Computed values

Q: What does r2SCAN give for Ba2MgGa4Al3 [P-4m2, no. 115]?
A: The E_hull is 12 meV atom⁻¹, the cohesive energy Ec is 3.21 eV per atom, the DOS at EF is 0.31 per eV per atom, the bare linear specific-heat coefficient γb is 7.4 mJ/(mol K²) and the ρ_calc is 4.68 g/cm³.